MoHfSi2C4 (P3m1) was studied in r²SCAN, where its unit cell volume (8 atoms) equals 98.11 Å³ and its volume per atom equals 12.26 Å³. Within GGA-PBEsol, VNbS5 (P4/nmm) is found to have a unit cell volume of 327.3 Å³ and a number of formula units Z of 2. Within r²SCAN, Li4NCl (R-3m) is found to have a unit cell volume (hexagonal axes, Z = 3) of 224.3 Å³. Within r²SCAN, Zn8MgCa5O2N8 (R-3m) is found to have a unit cell volume (hexagonal axes, 72 atoms) of 879.1 Å³. Bi2Lu3La3O6 (Cm) was studied in HSE, where its unit cell volume (28 atoms) equals 559.1 Å³. Within DFT-LDA, Ba3Sn2 (P43212) is found to have a unit cell volume of 735.3 Å³ and a number of atoms in the cell of 20. Within PET-OMat-S (machine-learned potential), SiGe (I-4m2) is found to have a unit cell volume of 439.1 Å³ and a number of formula units Z of 10. Ga4Ba2SeS3Te4 (Pm) was studied in PET-MAD-S 1.6 (machine-learned potential), where its unit cell volume equals 444.0 Å³ and its number of formula units Z equals 1. Within PBE+U, Cd2SeTe (P-4m2) is found to have a unit cell volume of 132.1 Å³ and a number of formula units Z of 1. SrCaSn2O6 (Fm-3m) was studied in GGA-PBEsol, where its unit cell volume (40 atoms) equals 529.7 Å³. Within MACE-MPA-0 (machine-learned potential), NbNaO3 (P4mm) is found to have a unit cell volume (Z = 1) of 66.13 Å³. Within r²SCAN, BaLi2AsP (Fmm2) is found to have a unit cell volume (20 atoms) of 425.0 Å³ and a volume per atom of 21.25 Å³. Within r2SCAN+U, Ac2PdMnO6 (R-3) is found to have a unit cell volume (hexagonal axes, 30 atoms) of 392.1 Å³. Within r²SCAN, Ga3Zr5HfO3 (Cm) is found to have a unit cell volume of 379.0 Å³, a number of formula units Z of 2 and a volume per atom of 15.79 Å³. Within r²SCAN, GaTi3C2 MAX phase is found to have a unit cell volume (Z = 2) of 149.9 Å³. SnZnTl2S4 (C2/m) was studied in GGA-PBE, where its unit cell volume equals 387.4 Å³ and its number of formula units Z equals 2. Within MACE-MPA-0 (machine-learned potential), Fe2Si (P-3m1) is found to have a unit cell volume of 65.78 Å³ and a number of atoms in the cell of 6. Within r2SCAN+rVV10, Rh2MgAs (Fm-3m) is found to have a unit cell volume (Z = 4) of 227.2 Å³. Au2La2Si3 (Cmcm) was studied in r²SCAN, where its unit cell volume (Z = 4) equals 594.4 Å³ and its volume per atom equals 21.23 Å³. Within r2SCAN+rVV10, Al3CuNiPt (P3m1) is found to have a unit cell volume of 77.70 Å³ and a number of formula units Z of 1. Within r²SCAN, Ge4S3Te (C2/m) is found to have a unit cell volume of 343.8 Å³ and a number of atoms in the cell of 16. Sn2Cu4S2TeSe3 (P1) was studied in GGA-PBEsol, where its unit cell volume equals 269.6 Å³ and its number of atoms in the cell equals 12. Within optB88-vdW, W2SSe3 (P3m1) is found to have a unit cell volume of 123.6 Å³, a number of formula units Z of 1 and a volume per atom of 20.60 Å³. Within r²SCAN, Fe3Pt (P4/mmm) is found to have a unit cell volume (Z = 1) of 51.44 Å³. CsCl-type MgPd was studied in MACE-MPA-0 (machine-learned potential), where its unit cell volume (Z = 1) equals 32.14 Å³ and its volume per atom equals 16.07 Å³. Within DFT-LDA, GaInCd3GeO8 (Cm) is found to have a unit cell volume of 349.9 Å³, a number of formula units Z of 2 and a volume per atom of 12.50 Å³. Within r2SCAN+rVV10, C8H36N4O16P4 (P-1) is found to have a unit cell volume of 565.1 Å³ and a number of formula units Z of 1. Within r²SCAN, Al12HfMg16 (R3m) is found to have a unit cell volume (hexagonal axes, Z = 3) of 1694 Å³. Within PET-MAD-S 1.6 (machine-learned potential), WO3 (Pbca) is found to have a unit cell volume (32 atoms) of 439.8 Å³. Within SevenNet-0 (machine-learned potential), Sc2Al2C2Sn (R3m) is found to have a unit cell volume (hexagonal axes, Z = 3) of 365.6 Å³ and a volume per atom of 17.41 Å³. Sb2Se2Te (R3m) was studied in rVV10, where its unit cell volume (hexagonal axes, Z = 3) equals 451.4 Å³ and its volume per atom equals 30.10 Å³. Within PBEsol+U, antiperovskite InTi3N is found to have a unit cell volume (Z = 1) of 72.88 Å³.